DFT results

compound & space group & system & functional & share of the lattice thermal conductivity that is tunnelling between modes at 300 K by the Boltzmann equation in r2SCAN, with one element's mass changed [%] & share of the heat-carrying phonons' scattering that is by four-phonon collisions at 300 K by the Boltzmann equation in r2SCAN, with one element's mass changed [%] & free path beyond which half of the heat is carried at 300 K by the Boltzmann equation in r2SCAN, with one element's mass changed [nm] & lattice thermal conductivity along a at 300 K by the Boltzmann equation in r2SCAN, with one element's mass changed [W/(m K)] & lattice thermal conductivity along b at 300 K by the Boltzmann equation in r2SCAN, with one element's mass changed [W/(m K)] & lattice thermal conductivity along c at 300 K by the Boltzmann equation in r2SCAN, with one element's mass changed [W/(m K)] \\
\hline
AgMgInS3 & Cm & temperature: 300, grain: 20, mass of: S, mass: 79.0 & Boltzmann equation in r²SCAN+rVV10, with S's mass set to 79 & 6.17 & 32.5 & 22.0 & 1.38 & 1.96 & 1.22 \\